DFT results

Q: What does r2SCAN and r2SCAN+U give for Ca2W3O8 (space group Cm)?
A: The largest linear electro-optic coefficient is 4.58 pm/V, the largest EO figure of merit n³r is 64.0 pm/V and the largest electro-optic n³r normalised to the permittivity along the field is 6.65 pm/V.

Q: What does r2SCAN+rVV10 give for the Hg3TeSe2 (110) surface (space group Cc) (top layer Hg, then Se and Hg and, on the other side, top layer Te, then Hg and Te)?
A: The average surface energy is 0.36 J m⁻² and the azimuthally averaged mean surface stress (tensile > 0) is 0.2 N/m.

Q: What does r2SCAN+rVV10 give for Pm-3m Ni3Ge(110) on P42/mnm IrO2(100)?
A: The separation work is 3.14 J m⁻², the d_min (film–substrate) is 1.82 Å and the contact potential is -2.05 eV.

Task: estimate the DFT (r2SCAN) result for Ba2Pd6InBi (space group C2/m).
Answer: ρλ along the worst axis 47.2 ×10⁻¹⁶ Ω m²